Calculated properties

1. Ge3Si (P-4m2): PET-MAD-S 1.6+D3(BJ) (machine-learned potential) unit cell volume 87.31 Å³, number of formula units Z 1
2. La5Pb4 (Pnma): r2SCAN unit cell volume 1252 Å³, number of formula units Z 4
3. K3Na2AgTe3 (Amm2): r2SCAN unit cell volume (Z = 2) 576.8 Å³, volume per atom 32.04 Å³
4. TiCu2Al (P4/mmm): PBEsol unit cell volume (4 atoms) 53.49 Å³
5. olivine-type Ca2SnS4: r2SCAN unit cell volume 750.4 Å³, number of atoms in the cell 28
6. ZnPb4S2Te3 (R3m): PET-OMat-S (machine-learned potential) unit cell volume (hexagonal axes, Z = 3) 1151 Å³
7. LuYRh8B8 (P-4m2): r2SCAN unit cell volume (18 atoms) 207.5 Å³
8. PtHg2 (P4/mmm): r2SCAN unit cell volume (3 atoms) 67.02 Å³
9. Ca3Ga3Si2TaO14 (P321): BEEF-vdW unit cell volume (23 atoms) 296.8 Å³
10. AgCu2HfSe4 (I-42m): SevenNet-l3i5 (machine-learned potential) unit cell volume 395.0 Å³, number of atoms in the cell 16
11. Zn2Al (P-3m1): r2SCAN+rVV10 unit cell volume 44.25 Å³, number of atoms in the cell 3
12. Ta4Mo (I4/m): PET-OMAD-S (machine-learned potential) unit cell volume 171.5 Å³, number of formula units Z 2
13. FeSb (Cmcm): r2SCAN unit cell volume (Z = 4) 147.7 Å³
14. BaHgO2 (R-3m): r2SCAN+rVV10 unit cell volume (hexagonal axes, Z = 3) 281.0 Å³, volume per atom 23.42 Å³
15. defect chalcopyrite HgGa2S4: r2SCAN+rVV10 unit cell volume 313.2 Å³, number of atoms in the cell 14, volume per atom 22.37 Å³
16. Pb2CdTeO6 (C2/c): HSE06 unit cell volume (Z = 4) 566.0 Å³, volume per atom 14.15 Å³
17. TiW3 (Cmmm): PBEsol unit cell volume (8 atoms) 125.2 Å³, volume per atom 15.65 Å³
18. Ga5As3Sb2 (R3m): SevenNet-0 (machine-learned potential) unit cell volume (hexagonal axes) 782.8 Å³, number of formula units Z 3
19. ferroelectric orthorhombic HfO2: PBE (remark: doubtful) unit cell volume (Z = 4) 135.1 Å³, volume per atom 11.25 Å³
20. LaPd2Sb2 (P4/nmm): PET-MAD-S 1.6 (machine-learned potential) unit cell volume 229.1 Å³, number of formula units Z 2
21. GeSe2 (I-42d): PBE unit cell volume 352.4 Å³, number of atoms in the cell 12
22. Sr3CaZn2N4 (Amm2): MACE-MPA-0 (machine-learned potential) unit cell volume (20 atoms) 373.9 Å³
23. Ba2TiOF6 (Cc): r2SCAN unit cell volume (Z = 4) 614.8 Å³
24. MgIn3 (Pm-3m): r2SCAN unit cell volume 96.91 Å³, number of atoms in the cell 4, volume per atom 24.23 Å³